Calculated properties

titanium manganese rhodium silicide (TiMnRhSi) (F-43m) by SCAN => unit cell volume (16 atoms) 198.8 Å³
rubidium sodium copper sulfide (RbNa2CuS2) (I4/mmm) by PBEsol => unit cell volume 320.4 Å³, number of formula units Z 2
CuAlSb4O12 (P2/m) by PBE => unit cell volume (18 atoms) 212.1 Å³, volume per atom 11.78 Å³
intermetallic Mg5In2 (Cmcm) by r2SCAN => unit cell volume (28 atoms) 635.9 Å³
Cu2O (Pn-3m) by PW91 => unit cell volume 79.79 Å³, number of atoms in the cell 6, volume per atom 13.30 Å³
cadmium gallium oxide (CdGa2O4) (P-42m) by SevenNet-l3i5 (machine-learned potential) => unit cell volume 102.8 Å³, number of formula units Z 1
Hf2CBi (P63/mmc) by vdW-DF-cx => unit cell volume (Z = 2) 142.7 Å³, volume per atom 17.84 Å³
cesium samarium manganese selenide (CsSmMnSe3) (Cmcm) by r²SCAN+rVV10 => unit cell volume (24 atoms) 744.7 Å³
Bi8Ge3O18 (P1) by r2SCAN => unit cell volume (Z = 2) 875.2 Å³
potassium lithium mercury selenide (KLiHgSe2) (I-4m2) by PET-OMAD-S (machine-learned potential) => unit cell volume 249.9 Å³, number of atoms in the cell 10
intermetallic Y2MgNiCd (Cmcm) by r2SCAN => unit cell volume 464.2 Å³, number of formula units Z 4
calcium lanthanum cobalt oxide (CaLa2CoO6) (R-3) by r2SCAN => unit cell volume (hexagonal axes, 30 atoms) 381.9 Å³
Hf3Nb5Ru4 (I4/mmm) by HISS => unit cell volume 411.9 Å³, number of formula units Z 2, volume per atom 17.16 Å³
zinc-blende AlP (F-43m) by r²SCAN+D3(BJ) => unit cell volume 161.9 Å³, number of atoms in the cell 8
intermetallic Fe2Pd3Pt3 (Fmmm) by MACE-MPA-0 (machine-learned potential) => unit cell volume (32 atoms) 476.0 Å³
Si4GeC3 (P-43m) by PBE => unit cell volume 103.6 Å³, number of formula units Z 1
calcium manganese oxide (CaMn2O4) (P-1) by r²SCAN+U => unit cell volume 87.43 Å³, number of formula units Z 1
ordered Ge0.25Si0.75 (P-4m2) by LDA => unit cell volume (4 atoms) 81.29 Å³
silver mercury indium telluride (AgHg2InTe4) (I-42m) by r²SCAN+rVV10 => unit cell volume (Z = 2) 545.3 Å³
sodium copper zirconium selenide (NaCuZrSe3) (Pnma) by r²SCAN+rVV10 => unit cell volume (Z = 4) 526.3 Å³
SrNbO3 (R-3m) by PBEsol => unit cell volume (hexagonal axes) 194.7 Å³, number of formula units Z 3
cesium tantalum chloride (Cs2TaCl6) (P-3m1) by PBEsol => unit cell volume (9 atoms) 261.6 Å³
ordered Cd0.5Zn0.5Se0.25Te0.75 (R3m) by PBE => unit cell volume (hexagonal axes, 24 atoms) 748.7 Å³
niobium cobalt beryllium silicide (Nb4Co17Be8Si11) (R3m) by r2SCAN => unit cell volume (hexagonal axes, 120 atoms) 1316 Å³
ordered Cd0.5Hg0.5S0.5Se0.5 (R3m) by PBEsol => unit cell volume (hexagonal axes, 24 atoms) 644.6 Å³, volume per atom 26.86 Å³
ordered Mg0.2Hg0.8S0.2Se0.2Te0.6 (Cm) by PBEsol => unit cell volume 614.1 Å³, number of atoms in the cell 20, volume per atom 30.70 Å³
Al2AgAsSe2 (I-4m2) by BEEF-vdW => unit cell volume (12 atoms) 302.3 Å³, volume per atom 25.19 Å³
lithium niobium vanadium sulfide (Li2NbVS4) (P-6m2) by r²SCAN-L => unit cell volume (8 atoms) 120.7 Å³
intermetallic Rh2Ni2MgIn3 (Fmmm) by PBEsol => unit cell volume 489.9 Å³, number of formula units Z 4
K2SBrCl5 (I4mm) by PBEsol => unit cell volume 463.9 Å³, number of atoms in the cell 18
ordered SrHf0.5Ti0.5O3 (Pmm2) by SevenNet-0 (machine-learned potential) => unit cell volume 134.2 Å³, number of atoms in the cell 10, volume per atom 13.42 Å³
strontium zirconium oxide (SrZrO3) (Amm2) by PBEsol => unit cell volume (10 atoms) 140.9 Å³